r²SCAN+U gives SrCaCo(PO$_4$)$_2$ (No. 2) (for T = 600 K) a κ$_{ph}$ ∥ a of 1.2 W m-1 K-1, a b-axis lattice thermal conductivity of 1.4 W m-1 K-1 and a lattice thermal conductivity along the c axis of 1.2 W m-1 K-1. r²SCAN predicts that CaUO4 (R-3m) (at 600 K) has a lattice thermal conductivity of 5.2 W m-1 K-1, an isotopically pure lattice thermal conductivity of 5.2 W m-1 K-1, a lattice thermal conductivity κ$_L$ for 100 nm grains of 4.3 W m-1 K-1, a phonon thermal diffusivity D$_{ph}$ of 1.7 mm²/s, a C$_V$ per unit volume of 3.05 MJ/(m³ K) and an anharmonic phonon linewidth as a percentage of phonon frequency (weighted by heat capacity) of 4.1. r²SCAN+rVV10 gives Ba2ScAlSe5 (Cmc21) (at 600 K) a κ$_{ph}$ ∥ a of 1.8 W m-1 K-1, a b-axis lattice thermal conductivity of 0.56 W m-1 K-1 and a lattice thermal conductivity along the c axis of 0.74 W m-1 K-1. r²SCAN gives SrRhGe3 (I4mm) (at 600 K) (remark: metallic, and in good metals electrons carry most of the heat; by r2SCAN, their part is 26 W/(m K) at 300 K; the lattice part leaves out scattering by electrons, so may be too high) a κ$_{ph}$ ∥ a of 1.8 W m-1 K-1, a b-axis lattice thermal conductivity of 1.8 W m-1 K-1 and a lattice thermal conductivity along the c axis of 1.7 W m-1 K-1. r²SCAN+rVV10 predicts that Ag₂CuTaTe₄ (P4̄2m, #111) (at 300 K) has a κ$_{ph}$ ∥ a of 2.6 W m-1 K-1, a b-axis lattice thermal conductivity of 2.6 W m-1 K-1 and a lattice thermal conductivity along the c axis of 3.4 W m-1 K-1. r²SCAN predicts that Al$_5$C$_3$N (No. 186) (for T = 300 K) has a lattice thermal conductivity of 26 W m-1 K-1, an isotopically pure lattice thermal conductivity of 26 W m-1 K-1, a lattice thermal conductivity κ$_L$ for 100 nm grains of 16 W m-1 K-1, a phonon thermal diffusivity D$_{ph}$ of 11 mm²/s, a C$_V$ per unit volume of 2.39 MJ/(m³ K) and an anharmonic phonon linewidth as a percentage of phonon frequency (weighted by heat capacity) of 0.93. r²SCAN predicts that Pb$_2$Cu(BO$_3$)$_2$ (No. 14) (for T = 300 K) has a lattice thermal conductivity of 1.6 W m-1 K-1, an isotopically pure lattice thermal conductivity of 1.6 W m-1 K-1, a lattice thermal conductivity κ$_L$ for 100 nm grains of 1.3 W m-1 K-1, a phonon thermal diffusivity D$_{ph}$ of 0.68 mm²/s, a C$_V$ per unit volume of 2.28 MJ/(m³ K) and an anharmonic phonon linewidth as a percentage of phonon frequency (weighted by heat capacity) of 4.3. r²SCAN+rVV10 gives CdPtCl$_6$ (No. 163) (for T = 300 K) a lattice thermal conductivity of 1.4 W m-1 K-1, an isotopically pure lattice thermal conductivity of 1.4 W m-1 K-1, a lattice thermal conductivity κ$_L$ for 100 nm grains of 1.1 W m-1 K-1, a phonon thermal diffusivity D$_{ph}$ of 0.92 mm²/s, a C$_V$ per unit volume of 1.54 MJ/(m³ K) and an anharmonic phonon linewidth as a percentage of phonon frequency (weighted by heat capacity) of 2.4. r²SCAN predicts that Ba$_3$Hf$_2$TiO$_9$ (No. 164) (for T = 600 K) has a lattice thermal conductivity of 3.2 W m-1 K-1, an isotopically pure lattice thermal conductivity of 3.2 W m-1 K-1, a lattice thermal conductivity κ$_L$ for 100 nm grains of 2.7 W m-1 K-1, a phonon thermal diffusivity D$_{ph}$ of 1.1 mm²/s, a C$_V$ per unit volume of 2.82 MJ/(m³ K) and an anharmonic phonon linewidth as a percentage of phonon frequency (weighted by heat capacity) of 5.1. r²SCAN predicts that Mg3Ti2O7 (Cmc21) (at 600 K) has a lattice thermal conductivity of 2.7 W m-1 K-1, an isotopically pure lattice thermal conductivity of 2.7 W m-1 K-1, a lattice thermal conductivity κ$_L$ for 100 nm grains of 2.5 W m-1 K-1, a phonon thermal diffusivity D$_{ph}$ of 0.70 mm²/s, a C$_V$ per unit volume of 3.79 MJ/(m³ K) and an anharmonic phonon linewidth as a percentage of phonon frequency (weighted by heat capacity) of 7.3. r²SCAN gives Mn$_2$CrGeS$_6$ (No. 146) (for T = 300 K) (remark: metallic, and in good metals electrons carry most of the heat; the lattice part leaves out scattering by electrons, so may be too high) a lattice thermal conductivity of 3.3 W m-1 K-1, an isotopically pure lattice thermal conductivity of 3.3 W m-1 K-1, a lattice thermal conductivity κ$_L$ for 100 nm grains of 2.3 W m-1 K-1, a phonon thermal diffusivity D$_{ph}$ of 1.6 mm²/s, a C$_V$ per unit volume of 2.10 MJ/(m³ K) and an anharmonic phonon linewidth as a percentage of phonon frequency (weighted by heat capacity) of 2.0. r²SCAN gives alpha-Li$_3$BO$_3$ (for T = 300 K) a lattice thermal conductivity of 7.4 W m-1 K-1, an isotopically pure lattice thermal conductivity of 7.5 W m-1 K-1, a lattice thermal conductivity κ$_L$ for 100 nm grains of 5.4 W m-1 K-1, a phonon thermal diffusivity D$_{ph}$ of 2.4 mm²/s, a C$_V$ per unit volume of 3.06 MJ/(m³ K) and an anharmonic phonon linewidth as a percentage of phonon frequency (weighted by heat capacity) of 2.6. r²SCAN+U predicts that clinopyroxene CaMnGe$_2$O$_6$ (for T = 600 K) has a lattice thermal conductivity of 2.6 W m-1 K-1, an isotopically pure lattice thermal conductivity of 2.6 W m-1 K-1, a lattice thermal conductivity κ$_L$ for 100 nm grains of 2.3 W m-1 K-1, a phonon thermal diffusivity D$_{ph}$ of 0.84 mm²/s, a C$_V$ per unit volume of 3.06 MJ/(m³ K) and an anharmonic phonon linewidth as a percentage of phonon frequency (weighted by heat capacity) of 4.5. r²SCAN predicts that LaNbO$_4$ (No. 13) (for T = 300 K) has a lattice thermal conductivity of 5.0 W m-1 K-1, an isotopically pure lattice thermal conductivity of 5.0 W m-1 K-1, a lattice thermal conductivity κ$_L$ for 100 nm grains of 3.7 W m-1 K-1, a phonon thermal diffusivity D$_{ph}$ of 2.1 mm²/s, a C$_V$ per unit volume of 2.34 MJ/(m³ K) and an anharmonic phonon linewidth as a percentage of phonon frequency (weighted by heat capacity) of 2.4. r²SCAN gives FeSbS (P21/c) (at 600 K) a lattice thermal conductivity of 7.7 W m-1 K-1, an isotopically pure lattice thermal conductivity of 7.8 W m-1 K-1, a lattice thermal conductivity κ$_L$ for 100 nm grains of 4.6 W m-1 K-1, a phonon thermal diffusivity D$_{ph}$ of 3.2 mm²/s, a C$_V$ per unit volume of 2.43 MJ/(m³ K) and an anharmonic phonon linewidth as a percentage of phonon frequency (weighted by heat capacity) of 0.96. r²SCAN+U predicts that ScVSbO6 (C2/c) (at 600 K) has a κ$_{ph}$ ∥ a of 3.7 W m-1 K-1, a b-axis lattice thermal conductivity of 3.2 W m-1 K-1 and a lattice thermal conductivity along the c axis of 2.8 W m-1 K-1. r²SCAN predicts that MnIn2AlS6 (C2/c) (at 300 K) has a lattice thermal conductivity of 1.8 W m-1 K-1, an isotopically pure lattice thermal conductivity of 1.8 W m-1 K-1, a lattice thermal conductivity κ$_L$ for 100 nm grains of 1.1 W m-1 K-1, a phonon thermal diffusivity D$_{ph}$ of 1.0 mm²/s, a C$_V$ per unit volume of 1.76 MJ/(m³ K) and an anharmonic phonon linewidth as a percentage of phonon frequency (weighted by heat capacity) of 6.3. r²SCAN gives BaIn$_2$O$_4$ (No. 11) (for T = 300 K) a κ$_{ph}$ ∥ a of 7.4 W m-1 K-1, a b-axis lattice thermal conductivity of 6.3 W m-1 K-1 and a lattice thermal conductivity along the c axis of 4.2 W m-1 K-1. r²SCAN predicts that Mo6Co7 (R-3m) (at 300 K) (remark: metallic, and in good metals electrons carry most of the heat; the lattice part leaves out scattering by electrons, so may be too high) has a lattice thermal conductivity of 12 W m-1 K-1, an isotopically pure lattice thermal conductivity of 12 W m-1 K-1, a lattice thermal conductivity κ$_L$ for 100 nm grains of 8.0 W m-1 K-1, a phonon thermal diffusivity D$_{ph}$ of 3.8 mm²/s, a C$_V$ per unit volume of 3.00 MJ/(m³ K) and an anharmonic phonon linewidth as a percentage of phonon frequency (weighted by heat capacity) of 0.52. r²SCAN predicts that CuMgO₂ (I4₁/amd, #141) (at 300 K) has a lattice thermal conductivity of 18 W m-1 K-1, an isotopically pure lattice thermal conductivity of 18 W m-1 K-1, a lattice thermal conductivity κ$_L$ for 100 nm grains of 10 W m-1 K-1, a phonon thermal diffusivity D$_{ph}$ of 5.3 mm²/s, a C$_V$ per unit volume of 3.33 MJ/(m³ K) and an anharmonic phonon linewidth as a percentage of phonon frequency (weighted by heat capacity) of 1.2. r²SCAN+rVV10 gives CrPS4 (C2/m) (at 600 K) a κ$_{ph}$ ∥ a of 8.3 W m-1 K-1, a b-axis lattice thermal conductivity of 5.5 W m-1 K-1 and a lattice thermal conductivity along the c axis of 0.95 W m-1 K-1. r²SCAN gives Sr$_5$Cr$_2$N$_6$ (No. 15) (for T = 600 K) a κ$_{ph}$ ∥ a of 0.95 W m-1 K-1, a b-axis lattice thermal conductivity of 0.83 W m-1 K-1 and a lattice thermal conductivity along the c axis of 0.90 W m-1 K-1. r²SCAN+rVV10 predicts that Ga$_2$TeSe$_4$ (No. 87) (for T = 600 K) has a lattice thermal conductivity of 2.2 W m-1 K-1, an isotopically pure lattice thermal conductivity of 2.3 W m-1 K-1, a lattice thermal conductivity κ$_L$ for 100 nm grains of 1.6 W m-1 K-1, a phonon thermal diffusivity D$_{ph}$ of 1.4 mm²/s, a C$_V$ per unit volume of 1.59 MJ/(m³ K) and an anharmonic phonon linewidth as a percentage of phonon frequency (weighted by heat capacity) of 2.8. r²SCAN gives Mg5ZnN4 (Pmmn) (at 300 K) a κ$_{ph}$ ∥ a of 7.7 W m-1 K-1, a b-axis lattice thermal conductivity of 5.3 W m-1 K-1 and a lattice thermal conductivity along the c axis of 7.4 W m-1 K-1.